First-principles data

Calculations on G-phase Zr6Ni16Ge7 with DFT-r2SCAN yield an energy above hull of 0.0 meV/atom, a cohesive energy of 5.28 eV/atom, a states at Fermi level of 0.58 per eV per atom, an unenhanced Sommerfeld coefficient of 39.4 mJ/(mol K²) and a density of 8.56 g/cm³.
Calculations on cubic CoScTe (F-43m, no. 216) with DFT-r2SCAN yield an isochoric heat capacity (50 K) of 14.4 J/(mol K), an isochoric heat capacity (100 K) of 42.0 J/(mol K), an isochoric heat capacity (200 K) of 63.6 J/(mol K), an isochoric heat capacity (298 K) of 69.3 J/(mol K), an isochoric heat capacity (600 K) of 73.5 J/(mol K) and an isochoric heat capacity (1000 K) of 74.4 J/(mol K).
Calculations on tetragonal Ca2Rh5B2Bi (P4/mbm, no. 127) with DFT-r2SCAN yield an energy above hull of 51 meV/atom, a cohesive energy of 5.17 eV/atom, a states at Fermi level of 0.41 per eV per atom, an unenhanced Sommerfeld coefficient of 9.8 mJ/(mol K²), a density of 9.06 g/cm³ and a formation energy with spin-orbit coupling of -0.544 eV/atom.
With r2SCAN+rVV10, we obtain for orthorhombic SnSO4 (Pnma, no. 62) a vibrational entropy (50 K) of 19.2 J/(mol K), a vibrational entropy (100 K) of 49.2 J/(mol K), a vibrational entropy (200 K) of 96.6 J/(mol K), a vibrational entropy (298 K) of 133.2 J/(mol K), a vibrational entropy (600 K) of 214.8 J/(mol K) and a vibrational entropy (1000 K) of 284.4 J/(mol K). Experimentally, it has a standard entropy of 33.12 cal/(mol K) (298 K).
With DFT-r2SCAN, we obtain for Ni3Sn with 4 of 18 Ni atoms replaced by Co and 2 of 6 Sn atoms by Sb (remark: it fails the test of stability) a volume change on forming from the elements of -16.12 %, a heat of formation of -0.0621 eV/atom and an energy above competing phases of 0.0911 eV/atom.
With DFT-r2SCAN, we obtain for trigonal Mo2Zn9Al3 (P-3m1, no. 164) an energy above hull of 31 meV/atom, a cohesive energy of 2.64 eV/atom, a states at Fermi level of 0.26 per eV per atom, an unenhanced Sommerfeld coefficient of 8.5 mJ/(mol K²) and a density of 6.45 g/cm³.
Calculations on melt-quenched amorphous Sn0.63Ga0.32Zn0.05O1.79 with r2SCAN+rVV10 (remark: a learned potential made the glass) yield a vibrational entropy at 300 K of 2.32 k_B per atom and a zero-point energy of 69.3 meV/atom.
With DFT-r2SCAN, we obtain for orthorhombic Zr4Cr4MnFe3 (Amm2, no. 38) an energy above hull of 110 meV/atom, a cohesive energy of 4.48 eV/atom, a states at Fermi level of 0.66 per eV per atom, an unenhanced Sommerfeld coefficient of 18.6 mJ/(mol K²) and a density of 6.97 g/cm³.
With DFT-r2SCAN, we obtain for rhombohedral YAmO4 (R-3m, no. 166) an energy above hull of 0.0 meV/atom, a cohesive energy of 6.15 eV/atom, a states at Fermi level of 0.28 per eV per atom, an unenhanced Sommerfeld coefficient of 4.02 mJ/(mol K²), a density of 8.67 g/cm³ and a formation energy with spin-orbit coupling of -3.279 eV/atom.
Calculations on La5Ni4 (C2/m) with DFT-r2SCAN yield an energy above hull of 16 meV/atom, a cohesive energy of 4.48 eV/atom, a states at Fermi level of 0.95 per eV per atom, an unenhanced Sommerfeld coefficient of 20.07 mJ/(mol K²) and a density of 6.95 g/cm³.
Calculations on orthorhombic BaPtGa4 (Pmma, no. 51) with DFT-r2SCAN yield an energy above hull of 94 meV/atom, a cohesive energy of 3.74 eV/atom, a states at Fermi level of 0.27 per eV per atom, an unenhanced Sommerfeld coefficient of 3.84 mJ/(mol K²), a density of 7.80 g/cm³ and a formation energy with spin-orbit coupling of -0.555 eV/atom.
Calculations on hexagonal La3Pt2AgIn3 (P-62m, no. 189) with DFT-r2SCAN yield an energy above hull of 0.0 meV/atom, a cohesive energy of 4.62 eV/atom, a states at Fermi level of 0.48 per eV per atom, an unenhanced Sommerfeld coefficient of 10.17 mJ/(mol K²), a density of 9.46 g/cm³ and a formation energy with spin-orbit coupling of -0.920 eV/atom.